Simulation summary

With B3LYP, we obtain for a neutral bromine vacancy defect (Vac_{Br}) in cubic Cs₂NaAsBr₆ (space group Fm-3m) (30-atom cell) (remark: doubtful) a theoretical maximum gap around the Fermi energy of 1.944 eV.
Calculations on Ga$_{2}$Pd$_{2}$TiMg (space group P$\bar{3}$m1, No. 164) with r2SCAN meta-GGA yield a V$_{zz}$ at the Mg nucleus of -1.18 ×10²¹ V/m², a (V$_{xx}$ − V$_{yy}$)/V$_{zz}$ at the Mg site of 0.00, a Mg NQCC (absolute value) of 5.69 MHz, a maximum magnesium nuclear quadrupole resonance (NQR) frequency of 1.71 MHz, a V$_{zz}$ at the Ti nucleus of -1.12 ×10²¹ V/m² and a (V$_{xx}$ − V$_{yy}$)/V$_{zz}$ at the Ti site of 0.00.
Calculations on Ni$_{5}$CuAl$_{6}$ (space group Immm, No. 71) with SevenNet-0 (machine-learned potential) yield a V/N of 14.3 Å³/atom.
With r2SCAN meta-GGA, we obtain for Np$_{2}$RhRbS$_{4}$ (space group Cmcm, No. 63) a rhodium site moment of -0.36 μB and a neptunium site moment of 3.41 μB.
Calculations on hole carriers in beta-Hg$_{3}$K$_{2}$Ge$_{2}$S$_{8}$ with r2SCAN + SOC yield a thermopower at 300 K for a doping level of 1e+18 cm⁻³ of 471 uV/K, a thermopower at 300 K for a doping level of 1e+19 cm⁻³ of 276 uV/K, a thermopower at 300 K for a doping level of 1e+20 cm⁻³ of 109 uV/K and a thermopower at 300 K for a doping level of 1e+21 cm⁻³ of 30 uV/K.
With r2SCAN meta-GGA, we obtain for AlGa$_{2}$Mg (space group Pnma, No. 62) a C$_{44}$ of 20.5 GPa, a C$_{55}$ of 29.3 GPa and a C$_{66}$ of 20.8 GPa.
Calculations on HfLaPO$_{6}$ (space group P312, No. 149) (on the lattice of LaHfSbO6) with DFT-LDA yield a CBM effective mass of 0.58 m_e.
Calculations on AlGa$_{3}$Se$_{3}$S (space group P3m1, No. 156) (-0.75% biaxial strain in the (0001) plane) with r2SCAN+D3(BJ) yield a V/N of 23.5 Å³/atom.
With phonons alone in r2SCAN, at 300 K, we obtain for Al$_{7}$ScAs (space group P4/nmm, No. 129) (spin-orbit: if heavy) a phonon contribution to the electrical resistivity at 300 K of 7.43 uOhm cm and an electron MFP at 300 K (r²SCAN, incl. SOC correction if any) of 14.5 nm.
Calculations on Co$_{2}$La$_{8}$Ca (space group C2/m, No. 12) with r2SCAN meta-GGA yield a net magnetization of 0.00 Bohr magnetons per atom.
With HSE06+BSE, we obtain for Al$_{2}$Bi$_{2}$BaO$_{7}$ (space group R32, No. 155) a binding energy of the first direct exciton of 0.756 eV, an excitation energy of the lowest-lying bright excitonic state of 3.914 eV and an index of refraction n at a wavelength of 589 nm accounting for electron-hole attraction of 2.023.
With r2SCAN meta-GGA, we obtain for MnNi8Zn3N3 (space group Pmma) a maximum on-site magnetic moment of 2.90 μB, a μ_0M_s of 0.00 T, an absolute DOS spin polarization at E$_{F}$ of 0.00 % and an energy of the lowest non-ferromagnetic order relative to the ferromagnetic state of -36 meV per magnetic atom.
With r2SCAN meta-GGA, we obtain for CuIrRhTi (space group F$\bar{4}$3m, No. 216) a Ti 3d partial density of states at the Fermi level per eV per Ti atom of 0.79, a Rh 4d partial density of states at the Fermi level per eV per Rh atom of 0.73, an Ir 5d partial density of states at the Fermi level per eV per Ir atom of 0.69 and a Cu 3d partial density of states at the Fermi level per eV per Cu atom of 0.42.
With HSE06 hybrid DFT, we obtain for Cd$_{2}$Pb$_{3}$Se$_{5}$ (space group R$\bar{3}$m, No. 166) (-1% uniaxial strain along [11-20]) a theoretical minimum direct energy gap of 0.985 eV, an elastic strain energy of 0.554 meV atom⁻¹ and a uniaxial stress (+ tensile, − compressive) of -0.617 GPa.
Calculations on Al$_{2}$AuPt$_{9}$ (space group P4/mmm, No. 123) with r2SCAN meta-GGA yield an ω$_{p}$ of 4.63 eV, a root-mean-square Fermi velocity of 3.88 ×10⁵ m/s, a λ × ρ$_{0}$ of 9.85 ×10⁻¹⁶ Ω m², a minimum plasma frequency of 3.26 eV, a largest principal plasma frequency of 5.18 eV and a ρλ product along the best axis of 7.97 ×10⁻¹⁶ Ω m².
Calculations on GaNiTa (space group P$\bar{6}$2m, No. 189) (on the lattice of ZrNiGa) with MN15-L yield an average DOS within approximately ±0.2 eV of the Fermi level of 0.871 states/eV per atom.
With HSE06 hybrid DFT, we obtain for GaIn$_{2}$Y$_{2}$N$_{5}$ (space group R$\bar{3}$m, No. 166) (-0.75% biaxial strain in the (10-10) plane) (remark: without LO-TO splitting) a highest optical phonon frequency at Γ of 621 cm-1.
Calculations on CsLaTiO4 (space group P21/m) with r2SCAN meta-GGA yield a Ti–O nearest-neighbor distance of 1.78 angstrom, a La–O nearest-neighbor distance of 2.39 angstrom and a Cs–O nearest-neighbor distance of 2.94 angstrom.
Calculations on InGaAl2P2Sb2 (space group P2) (+2.4% biaxial strain in the (001) plane, other dimensions held) with DFT (PBEsol) yield a lowest optical phonon frequency at Γ (imaginary shown as negative) of 56.69 cm-1.
Calculations on PdCsP$_{4}$O$_{12}$ (space group P2$_{1}$, No. 4) with r2SCAN meta-GGA yield an E above hull of 0.0 meV atom⁻¹, a cohesion energy of 4.97 eV per atom and a ρ$_{calc}$ of 3.51 g/cm^3.
Calculations on Ba3Sr3Ag4 (space group Amm2) with r2SCAN meta-GGA yield a Ba 5d partial density of states at the Fermi level per eV per Ba atom of 0.82, a Sr 4d partial density of states at the Fermi level per eV per Sr atom of 0.72 and an Ag 4d partial density of states at the Fermi level per eV per Ag atom of 0.024.
Calculations on GaAl2P3 (space group Cc) with HSE06 hybrid DFT yield a lattice thermal conductivity along the a axis at 300 K from the Boltzmann transport equation with HSE06 of 41.30 W/mK, a κ$_{L}$ along b at 300 K (BTE, HSE06) of 36.27 W/mK, a HSE06 κ$_{ph}$(300 K) along the crystallographic c axis from the Peierls–Boltzmann equation of 41.47 W/mK, a Λ$_{50}$ at 300 K (phonon BTE, HSE06) of 440.7 nm, a direction-averaged LTC in the isotopically pure limit at 300 K (phonon BTE at the HSE06 level) of 40.80 W/mK and a 4ph share of heat-carrying phonon scattering at T = 300 K in HSE06 of 5.1 %.
With r2SCAN meta-GGA, we obtain for Ca4GaAl3 (space group Pmm2) a R at λ = 450 nm of 54 %, a R at λ = 550 nm of 56 %, a R at λ = 633 nm of 62 % and a R at λ = 650 nm of 63 %.
Calculations on CaRuBO5 (space group C2/c) with HSE06 hybrid DFT yield a theoretical energy band gap of 1.94 eV.